## orthorhombic Cd2ZnSe2S (space group Cmc2_1)
r2SCAN+rVV10 results
vibrational free energy (50 K): 27 meV/atom
vibrational free energy (100 K): 21 meV/atom
vibrational free energy (200 K): -3 meV/atom
vibrational free energy (298 K): -37 meV/atom
vibrational free energy (600 K): -187 meV/atom
vibrational free energy (1000 K): -445 meV/atom

## monoclinic KGdPdO3 (space group C2/m)
DFT-r2SCAN results
vibrational free energy (50 K): 50 meV/atom
vibrational free energy (100 K): 47 meV/atom
vibrational free energy (200 K): 33 meV/atom
vibrational free energy (298 K): 11 meV/atom
vibrational free energy (600 K): -98 meV/atom
vibrational free energy (1000 K): -299 meV/atom

## Ca4AsNTe (space group Cmcm)
r2SCAN+rVV10 results
vibrational free energy (50 K): 35 meV/atom
vibrational free energy (100 K): 31 meV/atom
vibrational free energy (200 K): 13 meV/atom
vibrational free energy (298 K): -16 meV/atom
vibrational free energy (600 K): -147 meV/atom
vibrational free energy (1000 K): -379 meV/atom

## tetragonal Cu2MnAlTe4 (space group I-42m)
r2SCAN+rVV10 results
vibrational free energy (50 K): 25 meV/atom
vibrational free energy (100 K): 19 meV/atom
vibrational free energy (200 K): -6 meV/atom
vibrational free energy (298 K): -42 meV/atom
vibrational free energy (600 K): -195 meV/atom
vibrational free energy (1000 K): -458 meV/atom

## monoclinic CdGeAsP (space group Cc)
DFT-r2SCAN results
vibrational free energy (50 K): 34 meV/atom
vibrational free energy (100 K): 30 meV/atom
vibrational free energy (200 K): 10 meV/atom
vibrational free energy (298 K): -19 meV/atom
vibrational free energy (600 K): -152 meV/atom
vibrational free energy (1000 K): -388 meV/atom

## orthorhombic Ba2Fe2O5 (space group Imma)
r2SCAN+U results
vibrational free energy (50 K): 51 meV/atom
vibrational free energy (100 K): 49 meV/atom
vibrational free energy (200 K): 36 meV/atom
vibrational free energy (298 K): 15 meV/atom
vibrational free energy (600 K): -90 meV/atom
vibrational free energy (1000 K): -287 meV/atom

## GaSbO4 (space group P21/c)
DFT-r2SCAN results
vibrational free energy (50 K): 75 meV/atom
vibrational free energy (100 K): 75 meV/atom
vibrational free energy (200 K): 68 meV/atom
vibrational free energy (298 K): 54 meV/atom
vibrational free energy (600 K): -21 meV/atom
vibrational free energy (1000 K): -175 meV/atom

## tetragonal LuCoGa5 (space group P4/mmm)
DFT-r2SCAN results
vibrational free energy (50 K): 28 meV/atom
vibrational free energy (100 K): 24 meV/atom
vibrational free energy (200 K): 4 meV/atom
vibrational free energy (298 K): -27 meV/atom
vibrational free energy (600 K): -165 meV/atom
vibrational free energy (1000 K): -409 meV/atom

## rock-salt HoSe (space group Fm-3m)
DFT-r2SCAN results
vibrational free energy (50 K): 22 meV/atom
vibrational free energy (100 K): 16 meV/atom
vibrational free energy (200 K): -11 meV/atom
vibrational free energy (298 K): -48 meV/atom
vibrational free energy (600 K): -208 meV/atom
vibrational free energy (1000 K): -480 meV/atom

## monoclinic SnGeOF2 (space group C2/m)
r2SCAN+rVV10 results
vibrational free energy (50 K): 43 meV/atom
vibrational free energy (100 K): 39 meV/atom
vibrational free energy (200 K): 22 meV/atom
vibrational free energy (298 K): -5 meV/atom
vibrational free energy (600 K): -127 meV/atom
vibrational free energy (1000 K): -347 meV/atom

## orthorhombic LiMgN
DFT-r2SCAN results
vibrational free energy (50 K): 75 meV/atom
vibrational free energy (100 K): 75 meV/atom
vibrational free energy (200 K): 70 meV/atom
vibrational free energy (298 K): 59 meV/atom
vibrational free energy (600 K): -9 meV/atom
vibrational free energy (1000 K): -155 meV/atom

## K2PbO3 (space group Pnma)
DFT-r2SCAN results
vibrational free energy (50 K): 43 meV/atom
vibrational free energy (100 K): 39 meV/atom
vibrational free energy (200 K): 22 meV/atom
vibrational free energy (298 K): -5 meV/atom
vibrational free energy (600 K): -126 meV/atom
vibrational free energy (1000 K): -346 meV/atom

## tetragonal Cd2OSe (space group I-42d)
DFT-r2SCAN results
vibrational free energy (50 K): 33 meV/atom
vibrational free energy (100 K): 28 meV/atom
vibrational free energy (200 K): 5 meV/atom
vibrational free energy (298 K): -27 meV/atom
vibrational free energy (600 K): -169 meV/atom
vibrational free energy (1000 K): -416 meV/atom

## GdMnO3 (space group Pnma)
r2SCAN+U results
vibrational free energy (50 K): 60 meV/atom
vibrational free energy (100 K): 59 meV/atom
vibrational free energy (200 K): 49 meV/atom
vibrational free energy (298 K): 32 meV/atom
vibrational free energy (600 K): -58 meV/atom
vibrational free energy (1000 K): -234 meV/atom

## trigonal Nd2TeS2 (space group P-3m1)
r2SCAN+rVV10 results
vibrational free energy (50 K): 28 meV/atom
vibrational free energy (100 K): 23 meV/atom
vibrational free energy (200 K): 1 meV/atom
vibrational free energy (298 K): -33 meV/atom
vibrational free energy (600 K): -178 meV/atom
vibrational free energy (1000 K): -429 meV/atom

## monoclinic CuSn2As3 (space group Cc)
r2SCAN+rVV10 results
vibrational free energy (50 K): 27 meV/atom
vibrational free energy (100 K): 22 meV/atom
vibrational free energy (200 K): 0.0 meV/atom
vibrational free energy (298 K): -33 meV/atom
vibrational free energy (600 K): -178 meV/atom
vibrational free energy (1000 K): -430 meV/atom

## Gd2Zn(SO4)2(TeO3)2 (space group P-1)
DFT-r2SCAN results
vibrational free energy (50 K): 77 meV/atom
vibrational free energy (100 K): 75 meV/atom
vibrational free energy (200 K): 65 meV/atom
vibrational free energy (298 K): 47 meV/atom
vibrational free energy (600 K): -42 meV/atom
vibrational free energy (1000 K): -213 meV/atom

## orthorhombic CaIn2Se4 (space group Cccm)
r2SCAN+rVV10 results
vibrational free energy (50 K): 23 meV/atom
vibrational free energy (100 K): 17 meV/atom
vibrational free energy (200 K): -8 meV/atom
vibrational free energy (298 K): -45 meV/atom
vibrational free energy (600 K): -201 meV/atom
vibrational free energy (1000 K): -467 meV/atom

## orthorhombic MgAuO2 (space group Cmmm)
DFT-r2SCAN results
vibrational free energy (50 K): 60 meV/atom
vibrational free energy (100 K): 58 meV/atom
vibrational free energy (200 K): 48 meV/atom
vibrational free energy (298 K): 30 meV/atom
vibrational free energy (600 K): -63 meV/atom
vibrational free energy (1000 K): -243 meV/atom

## TlAlSe2 (space group I4/mcm)
r2SCAN+rVV10 results
vibrational free energy (50 K): 26 meV/atom
vibrational free energy (100 K): 18 meV/atom
vibrational free energy (200 K): -11 meV/atom
vibrational free energy (298 K): -50 meV/atom
vibrational free energy (600 K): -213 meV/atom
vibrational free energy (1000 K): -488 meV/atom

## monoclinic C7H6N4Zn (space group C2/c)
r2SCAN+rVV10 results
vibrational free energy (50 K): 197 meV/atom
vibrational free energy (100 K): 196 meV/atom
vibrational free energy (200 K): 191 meV/atom
vibrational free energy (298 K): 182 meV/atom
vibrational free energy (600 K): 136 meV/atom
vibrational free energy (1000 K): 38 meV/atom

## C6H4Cl2CuN2S (space group P21/m)
r2SCAN+rVV10 results
vibrational free energy (50 K): 163 meV/atom
vibrational free energy (100 K): 161 meV/atom
vibrational free energy (200 K): 153 meV/atom
vibrational free energy (298 K): 141 meV/atom
vibrational free energy (600 K): 78 meV/atom
vibrational free energy (1000 K): -47 meV/atom

## trigonal YInSe3 (space group P3m1)
r2SCAN+rVV10 results
vibrational free energy (50 K): 24 meV/atom
vibrational free energy (100 K): 19 meV/atom
vibrational free energy (200 K): -5 meV/atom
vibrational free energy (298 K): -41 meV/atom
vibrational free energy (600 K): -193 meV/atom
vibrational free energy (1000 K): -455 meV/atom

## stannite-type Cu2HgSnSe4
DFT-r2SCAN results
vibrational free energy (50 K): 22 meV/atom
vibrational free energy (100 K): 15 meV/atom
vibrational free energy (200 K): -11 meV/atom
vibrational free energy (298 K): -50 meV/atom
vibrational free energy (600 K): -210 meV/atom
vibrational free energy (1000 K): -484 meV/atom